{"compound": "tetragonal ZrH2(101) deposited on tetragonal SnF4(001)", "method": "r2SCAN+rVV10", "shortest film–substrate distance [angstrom]": 2.09, "interface dipole potential step ΔV [eV]": -3.23}
{"compound": "cubic Cu3TaSe4(100) deposited on tetragonal Pb2ZrTiO6(110) [perovskite (100)]", "method": "r2SCAN+rVV10", "shortest film–substrate distance [angstrom]": 1.87}
{"compound": "cubic ZrMo2(100) deposited on monoclinic La2Si2O7(011)", "method": "r2SCAN+rVV10", "shortest film–substrate distance [angstrom]": 2.12, "interface dipole potential step ΔV [eV]": 2.51}
{"compound": "hexagonal Zr(0001) deposited on α-GaGeTe(0001), fit 2", "method": "r2SCAN+rVV10", "shortest film–substrate distance [angstrom]": 2.84, "interface dipole potential step ΔV [eV]": -0.152}
{"compound": "trigonal Sb2Te(0001) deposited on rhombohedral KLuS2(10-11)", "method": "r2SCAN+rVV10", "shortest film–substrate distance [angstrom]": 3.22, "interface dipole potential step ΔV [eV]": 1.04}
{"compound": "face-centered cubic Pd(110) deposited on cubic ZnS(110)", "method": "r2SCAN+rVV10", "shortest film–substrate distance [angstrom]": 2.30, "interface dipole potential step ΔV [eV]": 0.000337}
{"compound": "B1 HoS(100) deposited on tetragonal TeO2(100)", "method": "r2SCAN+rVV10", "shortest film–substrate distance [angstrom]": 2.07, "interface dipole potential step ΔV [eV]": -0.85}
{"compound": "Pnma Co2Si(100) on I-42d CuAlSe2(101)", "method": "r2SCAN+rVV10", "shortest film–substrate distance [angstrom]": 2.24, "interface dipole potential step ΔV [eV]": -1.00}
{"compound": "hexagonal Zr5Si3(10-10) deposited on half-Heusler YNiSb(110)", "method": "r2SCAN+rVV10", "shortest film–substrate distance [angstrom]": 2.61, "interface dipole potential step ΔV [eV]": 0.29}
{"compound": "cubic TaC(100) deposited on anti-K2NiF4-type Ca4Bi2O(001)", "method": "r2SCAN+rVV10", "shortest film–substrate distance [angstrom]": 2.62, "interface dipole potential step ΔV [eV]": 0.42}
{"compound": "Pm-3m BaNbO3(100) on P-4m2 Si3Ge(210) [diamond structure (310)]", "method": "r2SCAN+rVV10", "shortest film–substrate distance [angstrom]": 1.73, "interface dipole potential step ΔV [eV]": -2.51}
{"compound": "cubic LaSn3(110) deposited on monoclinic As2Se3(010)", "method": "r2SCAN+rVV10", "shortest film–substrate distance [angstrom]": 2.81, "interface dipole potential step ΔV [eV]": -1.35}
{"compound": "tetragonal Ni3P(110) deposited on cubic GaP(110)", "method": "r2SCAN+rVV10", "shortest film–substrate distance [angstrom]": 2.16, "interface dipole potential step ΔV [eV]": 0.06}
{"compound": "3C-Ag(100) deposited on half-Heusler ZrCoBi(100)", "method": "r2SCAN+rVV10", "shortest film–substrate distance [angstrom]": 2.48, "interface dipole potential step ΔV [eV]": 0.605}
{"compound": "CaF2-type NiSi2(111) deposited on cubic C(111)", "method": "r2SCAN+rVV10", "shortest film–substrate distance [angstrom]": 1.93}
{"compound": "cubic CuCl(110) deposited on skutterudite CoSb3(110)", "method": "r2SCAN+rVV10", "shortest film–substrate distance [angstrom]": 2.25}